First-principles data

1. AgCuZnGeTe4 [#82], at 300 K: r²SCAN+rVV10 frequency at 50% cumulative lattice thermal conductivity for 100 nm grains 39 cm^-1, frequency at 90% cumulative lattice thermal conductivity for 100 nm grains 87 cm^-1
2. K3Zn2F7 [#139], at 300 K: r²SCAN frequency at 50% cumulative lattice thermal conductivity for 100 nm grains 78 cm^-1, frequency at 90% cumulative lattice thermal conductivity for 100 nm grains 289 cm^-1
3. Na2MoO4 [Fd-3m], at 600 K: r²SCAN frequency at 50% cumulative lattice thermal conductivity for 100 nm grains 75 cm^-1, frequency at 90% cumulative lattice thermal conductivity for 100 nm grains 825 cm^-1
4. Mg2HgZnS4 [#121], at 300 K: r²SCAN frequency at 50% cumulative lattice thermal conductivity for 100 nm grains 100 cm^-1, frequency at 90% cumulative lattice thermal conductivity for 100 nm grains 164 cm^-1
5. Ca5Ga6O14 [#36], at 600 K: r²SCAN frequency at 50% cumulative lattice thermal conductivity for 100 nm grains 55 cm^-1, frequency at 90% cumulative lattice thermal conductivity for 100 nm grains 281 cm^-1
6. BaCo(SeO3)2 [#62], at 300 K: r²SCAN+U frequency at 50% cumulative lattice thermal conductivity for 100 nm grains 48 cm^-1, frequency at 90% cumulative lattice thermal conductivity for 100 nm grains 156 cm^-1
7. Al2CTe [#122], at 300 K: r²SCAN frequency at 50% cumulative lattice thermal conductivity for 100 nm grains 85 cm^-1, frequency at 90% cumulative lattice thermal conductivity for 100 nm grains 280 cm^-1
8. AgAl5Te8 [#111], at 300 K: r²SCAN+rVV10 frequency at 50% cumulative lattice thermal conductivity for 100 nm grains 44 cm^-1, frequency at 90% cumulative lattice thermal conductivity for 100 nm grains 101 cm^-1
9. Cs4Ga2Se5 [#2], at 300 K: r²SCAN+rVV10 frequency at 50% cumulative lattice thermal conductivity for 100 nm grains 19 cm^-1, frequency at 90% cumulative lattice thermal conductivity for 100 nm grains 72 cm^-1
10. K4CdCl6 [#167], at 300 K: r²SCAN+rVV10 frequency at 50% cumulative lattice thermal conductivity for 100 nm grains 39 cm^-1, frequency at 90% cumulative lattice thermal conductivity for 100 nm grains 124 cm^-1
11. Ba2Co(BO3)2 [C2/m], at 600 K: r²SCAN+U frequency at 50% cumulative lattice thermal conductivity for 100 nm grains 68 cm^-1, frequency at 90% cumulative lattice thermal conductivity for 100 nm grains 273 cm^-1
12. IrSbS4 [#12], at 300 K: r²SCAN+rVV10 frequency at 50% cumulative lattice thermal conductivity for 100 nm grains 90 cm^-1, frequency at 90% cumulative lattice thermal conductivity for 100 nm grains 153 cm^-1